[r²SCAN+D3(BJ)] CaMnAs in P4/nmm, keeping the BaMnAs lattice (remark: doubtful: it relaxed to a cell whose proportions differ from the given one's by over 8%): net magnetic moment = 1.35 μB per atom
[r2SCAN] orthorhombic beryllium silicon nitride(0 1 0) slab, atoms: as cut: surface semilocal ionisation energy = 6.45 eV, surface semilocal electron affinity = 0.65 eV